DFT results

Q: What does HSE06 give for MgSc2Zr3N6 (C2/m)?
A: The computed VBM–CBM gap is 0.00 eV.

Q: What does r2SCAN shifted to the HSE06 gap give for AgV2O6H (C2/c)?
A: The photon energy at which the direct absorption coefficient reaches 1 μm⁻¹ is 3.26 eV, the computed absorption threshold measured from the band-gap energy is 0.14 eV, the photon energy at which the direct absorption coefficient reaches 10 μm⁻¹ is 3.38 eV, the α_dir(589 nm) is 0.00 per μm and the ideal solar conversion efficiency of a 0.5 micron thick PV cell without phonon-assisted absorption is 2.4 %.

Task: estimate the r²SCAN result for RhCu3Al4 (P4/mmm).
Answer: hyperbolic spectral bandwidth Δ(ħω) 0.00 eV and interband ε_2 averaged over 800–2500 nm 43

Task: estimate the r²SCAN result for Fr2AgCuF6 (I4/mmm).
Answer: magnitude of the Cu spin magnetic moment with spin-orbit coupling 1.10 μB

Task: estimate the r²SCAN result for NdIrP (I41md).
Answer: P-site V_zz -0.37 ×10²¹ V/m²

Task: estimate the r2SCAN+rVV10 result for P4mm BaTiO3(100) on R-3m NaTmS2(10-14).
Answer: work of interfacial separation 1.76 J/m2, shortest distance across the interface 2.36 angstrom and interface dipole potential step ΔV -0.124 eV

Q: What does r2SCAN+rVV10 shifted to the HSE06 gap give for Cs4In2S5 (P-1)?
A: The static refractive index n(0) is 2.00, the ε_∞ is 4.01, the refractive index at 589 nm is 2.08, the Δn(λ → ∞) is 0.078, the optical birefringence at 589 nm is 0.093 and the V-number is 17.

Task: estimate the r2SCAN+U result for CuNiP2O7 (P-1).
Answer: energy above hull (E_hull) 0.0 meV/atom and theoretical density 4.20 g/cm^3

Task: estimate the r2SCAN+rVV10 with dielectric-dependent hybrid r2SCAN band edges result for indium arsenide (110) [F-43m] with a cadmium selenide (110) [F-43m] overlayer, fit 2 (remark: this method missed its lab check).
Answer: valence band offset E_v(CdSe) − E_v(InAs) -1.10 eV and conduction band offset E_c(CdSe) − E_c(InAs) 0.36 eV

Q: What does r²SCAN give for the (210) surface of Sr6HfO8 (Fm-3m) (ending in O over 2 Sr (out of Sr4O2) and O, from the bulk band edges)?
A: The surface electron affinity is -0.02 eV.

Q: What does r²SCAN give for MgAu3 (I4/mmm)?
A: The orbital-resolved DOS at E_F for Au 5d (eV⁻¹ per Au atom) is 0.064.

Q: What does r²SCAN give for TiRh2Be (Fm-3m)?
A: The average formation energy E_f for a vacancy set is 2.09 eV.

Task: estimate the r2SCAN+rVV10 with HSE06 band edges result for indium phosphide (100) [F-43m] with a zinc diphosphide (001) [P43212] overlayer.
Answer: valence band offset E_v(ZnP2) − E_v(InP) -0.0439 eV and conduction band offset E_c(ZnP2) − E_c(InP) 0.699 eV

Task: estimate the r2SCAN+rVV10 result for NiV2S5 (Cmcm).
Answer: exfoliation energy (E_exf) 21.2 meV/Å^2, per-atom exfoliation energy 62 meV/atom, N(E_F) of the monolayer 0.16 per eV per atom, energy overlap between the valence and conduction bands of a single layer 0.05 eV and work function of the layer 5.82 eV

Task: estimate the r²SCAN result for NiCu4Zn4 (I4/mmm).
Answer: net magnetization 0.00 μB per atom

Task: estimate the r2SCAN shifted to the HSE06 gap result for Ca3Si2P4 (P21/c).
Answer: computed absorption threshold measured from the band-gap energy 0.65 eV, photon energy at which the direct absorption coefficient reaches 10 μm⁻¹ 2.53 eV, α_dir(589 nm) 0.27 per μm and ideal solar conversion efficiency of a 0.5 micron thick PV cell without phonon-assisted absorption 13.2 %

Q: What does HSE06 give for interstitial H in CdGaSbS (R3m)?
A: The (+/−) charge transition level above the VBM is 0.76 eV and the (+/−) charge transition level below the CBM is 0.15 eV.

Task: estimate the r2SCAN with HSE06's shift result for glassy 65.9SiO2–15.6P2O5–18.5TiO2 (mol%) (remark: a learned potential made the glass).
Answer: computed band gap energy by the Tauc method 4.920 eV and refractive index at 633 nm 1.558

Task: estimate the r²SCAN result for Ta4Mn3Ru (Pmmm).
Answer: interband ε_2 averaged over 800–2500 nm 20

Q: What does r²SCAN give for Rh3Si2 (P-3m1)?
A: The L* (CIELAB colour) is 76, the CIELAB a* (+ red, − green) is 1, the CIE b* is 5 and the C* value in CIELAB color space is 5.

Task: estimate the r2SCAN+rVV10 result for K3TeCl (P21/m).
Answer: energy above hull (E_hull) 56 meV/atom, energy of cohesion 2.90 eV/atom, theoretical density 2.40 g/cm^3 and ΔH_f (incl. SOC) -1.579 eV/atom

Q: What does r²SCAN give for Y4SnCSb (Cmcm)?
A: The free-carrier plasma frequency is 2.36 eV, the Fermi-surface rms average of v_F is 3.11 ×10⁵ m/s, the electrical resistivity times electron MFP is 29.6 ×10⁻¹⁶ Ω m², the min. plasma freq. is 2.33 eV, the max. plasma freq. is 2.38 eV and the resistivity scaling figure of merit ρλ for the best axis is 27.9 ×10⁻¹⁶ Ω m².

Q: What does r²SCAN give for Pd4As (P-421c)?
A: The interband ε_2 averaged over 800–2500 nm is 47.

Q: What does r2SCAN+rVV10 shifted to the HSE06 gap give for Pa3TeBr7 (P3m1)?
A: The static refractive index n(0) is 3.11, the ε_∞ is 9.68, the refractive index at 589 nm is 1.74, the Δn(λ → ∞) is 1.110, the optical birefringence at 589 nm is 0.443 and the photon energy at which the direct absorption coefficient reaches 1 μm⁻¹ is 0.67 eV.

Q: What does PBEsol give for Al3Si (Pm-3m) (constrained to the Al3Ge lattice) (remark: doubtful)?
A: The density of electronic states g(E) within roughly 0.2 eV on either side of the Fermi level is 0.456 states/eV per atom and the ⟨v_F⟩ is 9.861 10⁵ m/s.

Q: What does r²SCAN give for YTiMnGe2 (I-4m2)?
A: The ρλ along the worst axis is 65.0 ×10⁻¹⁶ Ω m².

Task: estimate the HSE06 result for AgSiF5 (C2/c).
Answer: computed VBM–CBM gap 5.12 eV

Q: What does r2SCAN+rVV10 with HSE06 band edges give for platinum (110) [Fm-3m] deposited on thallium chloride (110) [Pm-3m], fit 2 (remark: this method failed a lab check: a barrier's change between two metals on one substrate)?
A: The electron barrier height is 0.824 eV and the hole barrier height is 1.44 eV.

Q: What does r²SCAN give for Tm2Fe12P7 (P-6)?
A: The number of electrons in occupied 5d states per Tm atom is 2.5, the number of electrons in occupied 3d states per Fe atom is 6.8, the barycentre of the filled part of the Fe 3d band referenced to the Fermi energy is -2.68 eV, the number of electrons in occupied 3p states per P atom is 3.8 and the barycentre of the filled part of the P 3p band referenced to the Fermi energy is -5.40 eV.

Task: estimate the HSE06 result for RbSiH2 (C2) (+1% equibiaxial strain in (100)).
Answer: computed min. direct gap 3.027 eV

Q: What does r²SCAN give for BaMg2Ag2Sn2 (R-3m)?
A: The imaginary part of the dielectric constant due to interband transitions at 3 eV is 18 and the imaginary part of the dielectric constant due to interband transitions at 5 eV is 3.8.

Q: What does r²SCAN give for CaAu6In2 (C2/m)?
A: The mean Bader effective charge Q_B of Ca is 1.40 e, the mean Bader effective charge Q_B of Au is -0.49 e and the mean Bader effective charge Q_B of In is 0.77 e.